Simulation summary

With r²SCAN, we obtain for cubic Pb2La6C (Fm-3m) a convex hull distance ΔE_hull of 14 meV atom⁻¹, a cohesive energy per atom of 4.63 eV/atom, a DOS at the Fermi level of 0.66 per eV per atom, an unenhanced Sommerfeld coefficient γ of 14.13 mJ/(mol K²), a D_calc of 7.59 g/cm^3 and a ΔH_f (incl. SOC) of -0.540 eV/atom. With PBEsol+DMFT, we obtain for tetragonal MoHf2Si2 (P4/mbm) an electronic specific heat coefficient of 3.470 mJ/(mol K²). As measured, Ni3S4 (Fd-3m) has a heat capacity of 164.8 J/(mol K) (298 K). Calculations on cubic Ni3S4 (Fd-3m) with r²SCAN yield a C_V at 50 K of 19.6 J/(mol K), a C_V at 100 K of 70.0 J/(mol K), a C_V at 200 K of 130.9 J/(mol K), a C_V at 298 K of 152.6 J/(mol K), a C_V at 600 K of 168.7 J/(mol K) and a C_V at 1000 K of 172.2 J/(mol K). With r²SCAN, we obtain for tetragonal Zn2Au2Sr (I4/mmm) a convex hull distance ΔE_hull of 0.0 meV atom⁻¹, a cohesive energy per atom of 2.87 eV/atom, a DOS at the Fermi level of 0.40 per eV per atom, an unenhanced Sommerfeld coefficient γ of 4.65 mJ/(mol K²), a D_calc of 9.53 g/cm^3 and a ΔH_f (incl. SOC) of -0.572 eV/atom. With PBEsol+DMFT, we obtain for cubic AgAuNi2 (Fm-3m) (at the lattice parameters of Ni2AuSn) an electronic specific heat coefficient of 48.56 mJ/(mol K²). Calculations on GaAl3O6 (P-1) with r²SCAN yield a C_V at 50 K of 8 J/(mol K), a C_V at 100 K of 41 J/(mol K), a C_V at 200 K of 114 J/(mol K), a C_V at 298 K of 164 J/(mol K), a C_V at 600 K of 221 J/(mol K) and a C_V at 1000 K of 238 J/(mol K). With r²SCAN, we obtain for tetragonal Cu5Rh4 (I4/mmm) a convex hull distance ΔE_hull of 68 meV atom⁻¹, a cohesive energy per atom of 4.51 eV/atom, a DOS at the Fermi level of 1.09 per eV per atom, an unenhanced Sommerfeld coefficient γ of 23.13 mJ/(mol K²) and a D_calc of 10.67 g/cm^3. Calculations on hexagonal RuV3Zr2 (P6_3/mmc) with r²SCAN yield a S_vib(50 K) of 9.6 J/(mol K), a S_vib(100 K) of 47.4 J/(mol K), a S_vib(200 K) of 123.0 J/(mol K), a S_vib(298 K) of 176.4 J/(mol K), a S_vib(600 K) of 277.2 J/(mol K) and a S_vib(1000 K) of 352.8 J/(mol K). Calculations on orthorhombic Co2W (Immm) with PBEsol+DMFT yield an electronic specific heat coefficient of 15.540 mJ/(mol K²). With r²SCAN, we obtain for CeMg2Si2-type Pd2BaAs2 a S_vib(50 K) of 37.5 J/(mol K), a S_vib(100 K) of 93.0 J/(mol K), a S_vib(200 K) of 168.0 J/(mol K), a S_vib(298 K) of 215.5 J/(mol K), a S_vib(600 K) of 301.5 J/(mol K) and a S_vib(1000 K) of 365.0 J/(mol K). Calculations on rhombohedral Ga3PbCs2F12 (R-3m) with r²SCAN yield a convex hull distance ΔE_hull of 100 meV atom⁻¹, a cohesive energy per atom of 4.08 eV/atom, a DOS at the Fermi level of 0.20 per eV per atom, an unenhanced Sommerfeld coefficient γ of 8.6 mJ/(mol K²), a D_calc of 5.09 g/cm^3 and a ΔH_f (incl. SOC) of -2.780 eV/atom. With r²SCAN, we obtain for monoclinic NiSiAsP2 (Cm) a convex hull distance ΔE_hull of 80 meV atom⁻¹, a cohesive energy per atom of 4.03 eV/atom, a DOS at the Fermi level of 0.30 per eV per atom, an unenhanced Sommerfeld coefficient γ of 3.60 mJ/(mol K²) and a D_calc of 4.56 g/cm^3. Calculations on cubic Ta3TiC4 (Pm-3m) with r²SCAN yield a heat capacity per unit mass at 300 K of 0.234 kJ/(kg K) and a C_el of 1.6 J/(mol K). Calculations on orthorhombic Mn3B4 (Immm) ((100) in-plane biaxial strain of -2.4%, no out-of-plane cell relaxation) with PBEsol+DMFT yield an electronic specific heat coefficient of 54.285 mJ/(mol K²). Calculations on tetragonal PuNaAsO (P4/nmm) with r²SCAN yield a convex hull distance ΔE_hull of 102 meV atom⁻¹, a cohesive energy per atom of 4.31 eV/atom, a DOS at the Fermi level of 0.43 per eV per atom, an unenhanced Sommerfeld coefficient γ of 4.08 mJ/(mol K²), a D_calc of 7.85 g/cm^3 and a ΔH_f (incl. SOC) of -1.817 eV/atom. Calculations on trigonal Al6PtMg2 (P-3m1) with r²SCAN yield a convex hull distance ΔE_hull of 99 meV atom⁻¹, a cohesive energy per atom of 3.67 eV/atom, a DOS at the Fermi level of 0.32 per eV per atom, an unenhanced Sommerfeld coefficient γ of 6.84 mJ/(mol K²), a D_calc of 4.22 g/cm^3 and a ΔH_f (incl. SOC) of -0.259 eV/atom.